Calculated properties

Crystal	Space group	Theory	Result
CV2	P-3m1, #164	DFT (r2SCAN)	cell volume 32.27 Å³; number of formula units Z 1
MgMoIr2	P4/mmm	DFT (r2SCAN)	cell volume 59.51 Å³; number of formula units Z 1
PbZnCuAgSe4	I-4, #82	PET-OMat-S (machine-learned potential)	cell volume 420.1 Å³; number of atoms in the cell 16
Pb2CuZr	P4/nmm, #129	PET-OMat-S (machine-learned potential)	cell volume (8 atoms) 176.9 Å³